DFT results

Formula & Space group & Functional & Result \\
\hline
RhPtAs & P-62m & r2SCAN meta-GGA & unit cell volume (Z = 3) 135.3 Å³ \\
LiMn3O6 & P21/m & r²SCAN+U & volume of the conventional unit cell (20 atoms) 193.2 Å³ \\
Ni2GeSi & P21 & PET-OMat-S (machine-learned potential) & unit cell volume 98.65 Å³; number of formula units Z 2 \\
Sb5Y3Zr & P63/mcm & r²SCAN+rVV10 & volume of the conventional unit cell 465.3 Å³; number of formula units Z 2 \\
MgZnHg2SeTe3 & Pmm2 & MACE-MPA-0 (machine-learned potential) & cell volume 263.3 Å³; number of formula units Z 1 \\
B3N6NaPb2Sr2 & Fmmm & AM05 & cell volume 853.3 Å³; number of formula units Z 4 \\
Co3Fe4Pd & Cmmm & EAM (force field) & volume of the conventional unit cell (16 atoms) 188.2 Å³; volume per atom 11.76 Å³ \\
Ag7Cd & Fmmm & DFT (PBEsol) & unit-cell volume 543.0 Å³; number of formula units Z 4 \\
Sb2SeTe2 & R3m & DFT-LDA & unit cell volume (hexagonal axes) 430.7 Å³; number of formula units Z 3 \\
CaH6KLu & P-6m2 & DFT (PBEsol) & volume of the conventional unit cell (9 atoms) 102.6 Å³; volume per atom 11.40 Å³ \\
As12O20Os & I23 & r2SCAN meta-GGA & unit cell volume (Z = 2) 842.8 Å³ \\
HgPb4S6Sn & P-3m1 & DFT (PBEsol) & unit cell volume (12 atoms) 297.2 Å³; volume per atom 24.77 Å³ \\
B2N2NiRhY2 & P-4m2 & r2SCAN meta-GGA & unit cell volume 95.44 Å³; number of atoms in the cell 8 \\
S3SeSnZr & P3m1 & rVV10 & unit cell volume (Z = 1) 145.5 Å³ \\
AlBS3 & Cmc21 & HSE06+D3 & volume of the unit cell (40 atoms) 665.6 Å³ \\
BiSbSeTe2 & P2/m & PBE+D3 & unit cell volume 317.1 Å³; number of formula units Z 2 \\
BaHgS2 & R-3m & DFT (PBE) & unit cell volume (hexagonal axes) 476.2 Å³; number of atoms in the cell 12; volume per atom 39.68 Å³ \\
H4LiNS4W & I-4 & HSE06+D3(BJ) & volume of the unit cell (22 atoms) 351.9 Å³ \\
CuGa2Mg & P42/mnm & r2SCAN meta-GGA & cell volume V (16 atoms) 275.8 Å³ \\
Na2NiF6 & Fm-3m & MS2 & unit cell volume 421.9 Å³; number of formula units Z 4 \\
Li2S6Ta3 & P63/mcm & r2SCAN meta-GGA & unit-cell volume (22 atoms) 376.2 Å³ \\
BrClI2K2Mg & Immm & r²SCAN+D4 & unit cell volume 465.1 Å³; number of formula units Z 2 \\
AgAl6Co6Ru2 & Fmmm & DFT (PBEsol) & cell volume 735.9 Å³; number of atoms in the cell 60 \\
yttrium oxyselenide & I4/mmm & HSE06 hybrid DFT & unit cell volume (10 atoms) 175.6 Å³; volume per atom 17.56 Å³ \\
PdCrSe3 & P21/m & r²SCAN+rVV10 & unit cell volume 1569 Å³; number of formula units Z 16 \\
ordered Mo0.5W0.5Se2 & P-3m1 & PBE+D3(BJ) & volume of the unit cell (12 atoms) 237.6 Å³ \\
ZnSiBi2 & P3m1 & DFT (PBEsol) & volume of the conventional unit cell 124.4 Å³; number of formula units Z 1; volume per atom 31.09 Å³ \\
ZrNbN2 & P4/mmm & DFT (PBEsol) & cell volume 44.52 Å³; number of atoms in the cell 4 \\
ordered W0.5Mo0.5S0.5Se1.5 & P3m1 & rVV10 & volume of the unit cell 123.7 Å³; number of atoms in the cell 6 \\
Au4Ga3SnSr2 & P-4m2 & r2SCAN meta-GGA & conventional cell volume 222.8 Å³; number of atoms in the cell 10; volume per atom 22.28 Å³ \\
cristobalite-type AlPO4 & I-4 & r2SCAN meta-GGA & cell volume (Z = 2) 185.3 Å³ \\
C3NbTa5 & P3m1 & r²SCAN+D3(BJ)-ATM & unit cell volume 124.0 Å³; number of atoms in the cell 9 \\